Formula	Space group	Case	Method	Remark	Result	expt.
Hf-Rh-Cu compound HfRh2Cu	P4/mmm	-	DFT-LDA	-	atomic volume 14 A^3/atom	-
MgO	Fm-3m	N on O's site next to Ti on Mg's site	HSE06 hybrid DFT	-	spin magnetic moment in the +2 charge state 1 Bohr magnetons; spin magnetic moment in the +1 charge state 0 Bohr magnetons; spin magnetic moment in the 0 charge state 1 Bohr magnetons; spin magnetic moment in the -1 charge state 2 Bohr magnetons	-
ordered Mg0.5Zn0.5O	P3m1	-	r2SCAN meta-GGA	-	unsigned quadrupole coupling constant (QCC) of Zn 0.536 MHz; highest nuclear quadrupole resonance frequency of zinc 0.161 MHz	-
L12 PdCu3	Pm-3m	-	r2SCAN meta-GGA	-	ħΩ_p 7.2 eV; ⟨v_F²⟩^(1/2) 0.80 ×10⁶ m/s; ω_log 16 meV; Allen–Dynes root-mean-square phonon frequency ω2 20 meV; electron-phonon coupling constant λ times mean square phonon energy 48 meV²; energy below which phonons contribute 50% of the EPC constant λ 18 meV	-
SiHTe	C2/m	-	r2SCAN+rVV10	-	Si–H nearest-neighbor distance 1.49 Å; Si–Te nearest-neighbor distance 2.52 Å	-
ordered Cd0.75Zn0.25S0.5Te0.5	R3m	+1% biaxial strain in the (0001) plane	DFT (PBEsol)	-	atomic volume 28 A^3/atom	-
InAlS3	-	Se substituting for S (site 1 of 3) in a sheet, 1 in 24	SCAN	-	E_vac − E_CBM 4.5 eV	-
Mg-Zn-In compound MgZnIn	P6_3/mmc	-	r2SCAN meta-GGA	-	ΔEf 0.0 eV atom⁻¹	-
PbF4	I4/mmm	-	r2SCAN+rVV10 shifted to the HSE06 gap	-	n⊥c (λ = 589 nm) 1.65; refractive index for 589 nm light polarised parallel to the c-axis 1.80	-
In-Bi compound InBi2	P6/mmm	-	SevenNet-0 (machine-learned potential)	-	B0 41 GPa	-
C24H16Cl4Hg2N6	P-1	-	r2SCAN+rVV10	-	average Bader volume per Hg atom 22.1 Å^3; average Bader volume per C atom 10.0 Å^3; average Bader volume per N atom 13.8 Å^3; average Bader volume per H atom 6.2 Å^3; average Bader volume per Cl atom 32.5 Å^3	-
Na2LiGdBr6 (sodium lithium gadolinium bromide)	R3	-	r2SCAN+rVV10 shifted to the HSE06 gap	-	RI (long-wavelength limit) 1.72; optical dielectric constant 2.98; real part of the complex refractive index at 589 nm 1.75; optical anisotropy Δn in the long-wavelength limit 0.000; Δn(589 nm) 0.001; νd 42	-
ZrGe4SiN8	I-4	-	HSE06 hybrid DFT	-	calculated smallest direct gap 3.274 eV	-
Fe10O11 (iron oxide)	P-1	-	r2SCAN+U	-	ΔEf -1.5 eV atom⁻¹	-
La-Cu-In compound La2CuIn3	Pmm2	-	r2SCAN meta-GGA	-	ρ × λ (worst axis) 41.4 ×10⁻¹⁶ Ω m²; spin polarization P of the electric current -10 %	-
ordered Ga0.875Al0.125S	P3m1	+1% uniaxial strain along [11-20]	r2SCAN+D3(BJ)	-	energy relative to the unstrained structure 0.747 meV atom⁻¹; applied uniaxial stress (σ > 0 for tension) 1.104 GPa	-
Zn2TeO5	C2/c	-	r2SCAN meta-GGA	-	first moment of the normalized zinc partial phonon density of states 169 cm⁻¹; first moment of the normalized tellurium partial phonon density of states 255 cm⁻¹; first moment of the normalized oxygen partial phonon density of states 457 cm⁻¹	-
Sr2La3Co4FeO15	R3m	-	r2SCAN+U	-	ρ × λ (worst axis) 57.4 ×10⁻¹⁶ Ω m²; spin polarization P of the electric current 100 %	-
AgScP2S6	P-31c	As on S's site, in the growth that favours it most	r2SCAN+rVV10 with HSE06 band edges	-	formation energy in the +1 charge state with the Fermi level at the valence band maximum 0.84 eV; formation energy in the 0 charge state with the Fermi level at the valence band maximum 1.44 eV; formation energy in the -1 charge state with the Fermi level at the valence band maximum 2.84 eV	-
Rb2OsBr5Cl	I4mm	-	r2SCAN+rVV10	-	electron effective mass 8.70 m₀	-
LaFeAl2O6	R3	F substituting for O (site 1 of 2), 4.17% F	optB88-vdW	not the ground state	total magnetic moment per cell 19 Bohr magnetons; largest atomic spin magnetic moment 3.969 Bohr magnetons	-
Nb5Ge3 (niobium germanide)	I4/mcm	(101) surface	r2SCAN meta-GGA	-	surface energy γ 1.9 J m⁻²	-
indium sulfide	Imm2	-	r2SCAN+rVV10	-	net spin moment 0.0 μ_B/atom	-
FrTiPo2	C2/c	-	r2SCAN+rVV10	-	electron occupation of the 3d subshell per titanium atom 2.8; VBM-referenced center of mass of the occupied Ti 3d partial DOS -1.25 eV; electron occupation of the 6p subshell per polonium atom 4.7; VBM-referenced center of mass of the occupied Po 6p partial DOS -1.89 eV	-
ordered Ga0.2Al0.8Sb(120) surface	I-4	-	r2SCAN+rVV10	-	surface ionization energy 5.0 eV	-
ordered ZnGe0.5Si0.5N2	I-42m	-	r2SCAN meta-GGA	-	first moment of the normalized zinc partial phonon density of states 198 cm⁻¹; first moment of the normalized germanium partial phonon density of states 275 cm⁻¹; first moment of the normalized silicon partial phonon density of states 512 cm⁻¹; first moment of the normalized nitrogen partial phonon density of states 617 cm⁻¹	-
Cd4MnTe5	I-4	-	r2SCAN+rVV10	-	electron effective mass 0.17 m₀	-
Mg-Ag compound Mg2Ag	Fd-3m	-	r2SCAN meta-GGA	-	atomic volume 20 A^3/atom	-
AlGeF5	Immm	-	r2SCAN meta-GGA	-	Bader partial charge averaged over Al sites 2.65 e; Bader partial charge averaged over Ge sites 1.62 e; Bader partial charge averaged over F sites -0.85 e	-
KBaPS4	Pnma	-	r2SCAN and r2SCAN+rVV10	-	optical dielectric constant 3.83; ionic part of the relative permittivity 4.48; refractive index 1.96; optical anisotropy Δn 0.070; below-gap reflectance 0.105; electronic polarizability 22.2 Å³ per formula unit	-
CsSbO(OH)4	P-1	-	r2SCAN meta-GGA	-	hole effective mass mh* at 11° from the (001) normal 15 m₀; hole mass mh at 18 degrees from [110] 25 m₀; effective hole mass along a direction 18° from the a axis 42 m₀	-
Ca5In2Sb6 (calcium indium antimonide)	Pbam	-	r2SCAN+rVV10	-	κph,a (300 K, r2SCAN BTE) 1.11 W/(m K); b-axis κl at T = 300 K obtained by solving the BTE with the r²SCAN functional 1.12 W/(m K); c-axis κ_lat at 300 K from first-principles Boltzmann transport (r²SCAN) 2.03 W/(m K); phonon mean free path at which the normalized cumulative κL reaches 0.5 (BTE with r2SCAN, T = 300 K) 21.9 nm; direction-averaged phonon thermal conductivity of the isotopically pure crystal at 300 K from the Boltzmann transport equation with r2SCAN 1.43 W/(m K); four-phonon scattering rate of heat-carrying phonons normalized to their total rate at 300 K (Boltzmann equation, r2SCAN functional) 8.0 %	thermal conductivity = 1.4 W/(m K) (300 K)